## Pt2Al3 (space group P-3m1)
r2SCAN results
conventional cell volume (Z = 1): 79.60 Å³
volume per atom: 15.92 Å³

## UFe3B2 (uranium iron boride) (space group P6/mmm)
r2SCAN results
conventional cell volume: 65.28 Å³
number of atoms in the cell: 6

## CsGaO2 (space group Ima2)
r2SCAN results
conventional cell volume (16 atoms): 285.6 Å³

## MgBr2 (magnesium bromide) (space group P4_2/nmc)
r2SCAN+rVV10 results
conventional cell volume: 185.3 Å³
number of formula units Z: 2

## TiZrGe2O8 (space group I-4)
rigid-ion Morse (force field) results
conventional cell volume: 257.3 Å³
number of formula units Z: 2

## Rh-Pt-Al compound RhPtAl2 (space group C2/m)
PW91 results
conventional cell volume: 118.9 Å³
number of formula units Z: 2

## CdZnSi (cadmium zinc silicide) (space group P-6m2)
PBE results
conventional cell volume (Z = 3): 174.9 Å³

## Ga2Cs4H8ClF (space group I4/mmm)
r2SCAN results
conventional cell volume (Z = 2): 761.3 Å³
volume per atom: 23.79 Å³

## AlB2-type TaB2 (space group P6/mmm)
r2SCAN+rVV10 results
conventional cell volume: 27.24 Å³
number of formula units Z: 1

## B3N2P (space group I-4m2)
PBEsol results
conventional cell volume (Z = 2): 91.13 Å³

## ZrTaAlC (zirconium tantalum aluminum carbide) (space group P6_3mc)
PBEsol results
conventional cell volume: 123.0 Å³
number of formula units Z: 2

## Y-Zr-Ni-Al compound YZr2Ni3Al3 (space group Ima2)
PBE results
conventional cell volume: 603.6 Å³
number of atoms in the cell: 36

## Hf-Mo compound HfMo5 (space group Cmmm)
r2SCAN+rVV10 results
conventional cell volume (Z = 2): 194.5 Å³

## FeB-type TiSi
LDA results
conventional cell volume (8 atoms): 113.2 Å³
volume per atom: 14.15 Å³

## Cu-Pt compound CuPt3 (space group P4/mmm)
PBEsol results
conventional cell volume (Z = 1): 56.58 Å³

## YSnVS5 (yttrium tin vanadium sulfide) (space group P4/nmm)
r2SCAN+rVV10 results
conventional cell volume (Z = 2): 341.9 Å³
volume per atom: 21.37 Å³

## Si
vdW-DF2 results
conventional cell volume (8 atoms): 169.8 Å³
volume per atom: 21.22 Å³

## TaSc15Bi12Ca16S20 (space group R3m)
r2SCAN+rVV10 results
conventional cell volume (hexagonal axes): 4497 Å³
number of atoms in the cell: 192

## MnNbO4 (space group P21/c)
r2SCAN results
conventional cell volume: 134.4 Å³
number of atoms in the cell: 12

## La4C2N5 (space group C2/m)
PET-OMat-S (machine-learned potential) results
conventional cell volume (22 atoms): 320.4 Å³
volume per atom: 14.56 Å³

## PbCuAsS3 (space group Pmn21)
PBE results
conventional cell volume (24 atoms): 573.4 Å³
volume per atom: 23.89 Å³

## Ga2ScInN4 (gallium scandium indium nitride) (space group R-3m)
PET-MAD-S 1.6 (machine-learned potential) results
conventional cell volume (hexagonal axes): 255.3 Å³
number of formula units Z: 3

## Tl2CaSe2 (thallium calcium selenide) (space group Ibam)
rev-vdW-DF2 results
conventional cell volume: 640.6 Å³
number of atoms in the cell: 20
volume per atom: 32.03 Å³

## InSb3S2Te4 (space group Pm)
r2SCAN+D3(BJ) results
conventional cell volume: 298.7 Å³
number of atoms in the cell: 10